- PtRb6Ge2O2S6 (P2_1/c): rev-vdW-DF2 unit cell volume 908.8 Å³, number of atoms in the cell 34
- rutile germanium dioxide: revTPSS unit cell volume (Z = 2) 57.06 Å³